DFT results

[HSE06] CrOBr (Pmmn): magnitude of the largest Cr magnetic moment within atomic spheres = 2.49 Bohr magnetons
[r2SCAN] cubic LaTiO3 (Pm-3m), (310) slab, terminated by 2 O, with LaTiO beneath: WF = 2.3 eV